Calculated properties

| crystal | space group | theory | result |
|---|---|---|---|
| PtCu3 | C2/m | N12 | volume of the conventional unit cell 100.8 Å³; number of atoms in the cell 8 |
| strontium zinc oxide Sr₃Zn₂O₅ | Immm | HISS | volume of the conventional unit cell (Z = 2) 286.0 Å³; volume per atom 14.30 Å³ |